DFT results

wurtzite indium phosphide by PET-OMAD-S (machine-learned potential) → conventional cell volume (Z = 2) 101.7 Å³, volume per atom 25.42 Å³
Br6 Mn1 Zr1 (space group P3̄1c) by r2SCAN+U+rVV10 → conventional cell volume (16 atoms) 479.7 Å³
Al2 As3 Ga2 P1 (space group Cm) by GGA-PBEsol → conventional cell volume 354.0 Å³, number of formula units Z 2
Hg1 Mg4 S1 Te4 (space group R3m) by HSE06 → conventional cell volume (hexagonal axes) 951.2 Å³, number of formula units Z 3